trigonal Bi3O3S (P-31m, no. 162), (10-11) face | r²SCAN (remark: perhaps lowered by a distortion) | surface energy: 0.2 J m⁻²
Ga8TeSe4S3 (P3m1) | HSE06+D3 | length of lattice vector a: 3.737 angstrom | c-axis lattice parameter: 32.49 angstrom | calculated density: 4.636 g/cm3 | mean nearest-neighbor separation: 2.429 angstrom | shortest S–X distance (X in the first shell): 2.376 angstrom | largest S–ligand distance in the first coordination shell: 2.377 angstrom
Nb2Co2InSb (I-42d) | r²SCAN | per-axis rms displacement of Nb atoms from equilibrium at 298 K: 0.061 angstrom | per-axis rms displacement of Co atoms from equilibrium at 298 K: 0.062 angstrom | per-axis rms displacement of In atoms from equilibrium at 298 K: 0.065 angstrom | per-axis rms displacement of Sb atoms from equilibrium at 298 K: 0.061 angstrom
cubic FeNi3S4 (P-43m, no. 215), +3% biaxial strain in the (001) plane | MGGAC (remark: doubtful) | DOS within ~0.2 eV of EF: 0.504 states/eV per atom | largest local magnetic moment (spin contribution): 2.527 Bohr magnetons
tetragonal Ra3TiS5 (I4/mcm, no. 140) | r²SCAN | r2SCAN band gap without spin-orbit coupling: 1.89 eV
monoclinic Nb2TeSe3I4 (Cm, no. 8) | G₀W₀@r2SCAN (with r2SCAN's spin-orbit coupling added) | calculated Eg^dir (G0W0+SOC): 1.91 eV | smallest vertical gap minus band gap by single-shot GW including spin-orbit effects: 0.15 eV
HgZnO2 (I-42d) | r²SCAN | average volume per atom: 14 A^3/atom
CdS(11-20) (P63mc) on a CuAlS2(110) (I-42d) substrate | r2SCAN+rVV10 with HSE06 band edges | valence band lineup (CdS measured from CuAlS2): -0.83 eV | conduction band lineup (CdS measured from CuAlS2): -1.78 eV